First-principles data

Within r²SCAN, AgRuF₆ [P3̄1c] is found to have a second-order elastic constant C11 of 23.5 GPa, a second-order elastic constant C12 of 10.8 GPa, a second-order elastic constant C13 of 13.5 GPa, a second-order elastic constant C33 of 26.7 GPa, a second-order elastic constant C44 of 11.9 GPa and a second-order elastic constant C15 of -5.8 GPa.
Within r2SCAN+rVV10, Ba₅AuAs [P2₁/m] is found to have a second-order elastic constant C46 of -1.6 GPa.
AgGe2SiAs4 [Fmm2] was studied in r²SCAN, where its second-order elastic constant C44 equals 35.9 GPa, its second-order elastic constant C55 equals 35.8 GPa and its second-order elastic constant C66 equals 25.4 GPa.
Within r²SCAN, MgMnPtO6 [P-31c] is found to have a second-order elastic constant C11 of 356 GPa, a second-order elastic constant C12 of 123 GPa, a second-order elastic constant C13 of 149 GPa, a second-order elastic constant C33 of 272 GPa, a second-order elastic constant C44 of 125 GPa and a second-order elastic constant C15 of -26.6 GPa.
SrCa2SbO6 [P1] was studied in r²SCAN, where its second-order elastic constant C11 equals 165 GPa, its second-order elastic constant C12 equals 91.5 GPa, its second-order elastic constant C13 equals 71.7 GPa, its second-order elastic constant C22 equals 190 GPa, its second-order elastic constant C23 equals 65.1 GPa and its second-order elastic constant C33 equals 131 GPa.
SrNbSi2O7 [C2] was studied in r²SCAN, where its second-order elastic constant C11 equals 303 GPa, its second-order elastic constant C12 equals 93.5 GPa, its second-order elastic constant C13 equals 105 GPa, its second-order elastic constant C22 equals 180 GPa, its second-order elastic constant C23 equals 127 GPa and its second-order elastic constant C33 equals 202 GPa.
ScMgPtZn [F4̄3m] was studied in r²SCAN, where its second-order elastic constant C11 equals 137 GPa, its second-order elastic constant C12 equals 91.0 GPa and its second-order elastic constant C44 equals 69.0 GPa.
BaAg₂TiF₈ [P2/m] was studied in r²SCAN, where its second-order elastic constant C46 equals -4.1 GPa.
CaSbF5 [P21/c] was studied in r²SCAN, where its second-order elastic constant C11 equals 73.9 GPa, its second-order elastic constant C12 equals 55.1 GPa, its second-order elastic constant C13 equals 28.3 GPa, its second-order elastic constant C22 equals 85.2 GPa, its second-order elastic constant C23 equals 33.8 GPa and its second-order elastic constant C33 equals 51.8 GPa.
CaAu₆Si₂ [P4/mmm] was studied in r²SCAN, where its second-order elastic constant C11 equals 157 GPa, its second-order elastic constant C12 equals 74.6 GPa, its second-order elastic constant C13 equals 116 GPa, its second-order elastic constant C33 equals 153 GPa, its second-order elastic constant C44 equals 40.2 GPa and its second-order elastic constant C66 equals 6.5 GPa.
Sb₃O₇F [Cmmm] was studied in r²SCAN, where its second-order elastic constant C11 equals 389 GPa, its second-order elastic constant C12 equals 153 GPa, its second-order elastic constant C13 equals 40.6 GPa, its second-order elastic constant C22 equals 422 GPa, its second-order elastic constant C23 equals 12.8 GPa and its second-order elastic constant C33 equals 694 GPa.
Within r²SCAN, PtTi4S8 [C2/m] is found to have a second-order elastic constant C11 of 110 GPa, a second-order elastic constant C12 of 40.9 GPa, a second-order elastic constant C13 of 37.6 GPa, a second-order elastic constant C22 of 159 GPa, a second-order elastic constant C23 of 46.1 GPa and a second-order elastic constant C33 of 161 GPa.
W₂O₂(PO₄)(P₂O₇) [P1̄] was studied in r2SCAN+U, where its second-order elastic constant C11 equals 222 GPa, its second-order elastic constant C12 equals 17.2 GPa, its second-order elastic constant C13 equals 27.5 GPa, its second-order elastic constant C22 equals 31.5 GPa, its second-order elastic constant C23 equals 46.4 GPa and its second-order elastic constant C33 equals 175 GPa.
Within r²SCAN, Sc6Mg5Zn [Cmmm] is found to have a second-order elastic constant C11 of 118 GPa, a second-order elastic constant C12 of 0.8 GPa, a second-order elastic constant C13 of 47.7 GPa, a second-order elastic constant C22 of 115 GPa, a second-order elastic constant C23 of 48.7 GPa and a second-order elastic constant C33 of 66.2 GPa.
Mg₆In₂Al [P6̄2m] was studied in r²SCAN, where its second-order elastic constant C11 equals 83.9 GPa, its second-order elastic constant C12 equals 34.7 GPa, its second-order elastic constant C13 equals 33.5 GPa, its second-order elastic constant C33 equals 64.1 GPa and its second-order elastic constant C44 equals 18.4 GPa.
Within r²SCAN, Ti₃Ru₄Ga [Pmmm] is found to have a second-order elastic constant C11 of 419 GPa, a second-order elastic constant C12 of 142 GPa, a second-order elastic constant C13 of 136 GPa, a second-order elastic constant C22 of 359 GPa, a second-order elastic constant C23 of 189 GPa and a second-order elastic constant C33 of 364 GPa.
mixed-valence perovskite CsAuI₃ was studied in r2SCAN+rVV10, where its second-order elastic constant C11 equals 30.0 GPa, its second-order elastic constant C12 equals 17.9 GPa, its second-order elastic constant C13 equals 4.5 GPa, its second-order elastic constant C33 equals 35.1 GPa, its second-order elastic constant C44 equals 4.2 GPa and its second-order elastic constant C66 equals 10.1 GPa.
ordered Y₄Sn₀.₅Ge₂.₅ [I4̄] was studied in r²SCAN, where its second-order elastic constant C11 equals 146 GPa, its second-order elastic constant C12 equals 29.4 GPa, its second-order elastic constant C13 equals 30.5 GPa, its second-order elastic constant C33 equals 152 GPa, its second-order elastic constant C44 equals 37.4 GPa and its second-order elastic constant C66 equals 33.4 GPa.
Within r2SCAN+U, CaV3O8 [C2/m] is found to have a second-order elastic constant C44 of 53.7 GPa, a second-order elastic constant C55 of 42.9 GPa, a second-order elastic constant C66 of 39.4 GPa, a second-order elastic constant C15 of -25.7 GPa, a second-order elastic constant C25 of -7.4 GPa and a second-order elastic constant C35 of 0.0 GPa.
Ca4AgSnN2 [Amm2] was studied in r²SCAN, where its second-order elastic constant C44 equals 27.0 GPa, its second-order elastic constant C55 equals 23.3 GPa and its second-order elastic constant C66 equals 28.7 GPa.
Within r²SCAN, HfRuIrGa [F-43m] is found to have a second-order elastic constant C11 of 381 GPa, a second-order elastic constant C12 of 158 GPa and a second-order elastic constant C44 of 120 GPa.
Within r²SCAN, K₇Nb(SO₄)₆ [R3̄] is found to have a second-order elastic constant C15 of 6.1 GPa.
Zr2ON2 [P1] was studied in r²SCAN, where its second-order elastic constant C45 equals 7.5 GPa, its second-order elastic constant C46 equals -1.3 GPa and its second-order elastic constant C56 equals 0.7 GPa.
Within r2SCAN+rVV10, RbTl5Cl6 [C2/m] is found to have a second-order elastic constant C11 of 33.6 GPa, a second-order elastic constant C12 of 15.2 GPa, a second-order elastic constant C13 of 22.2 GPa, a second-order elastic constant C22 of 33.7 GPa, a second-order elastic constant C23 of 22.3 GPa and a second-order elastic constant C33 of 26.7 GPa.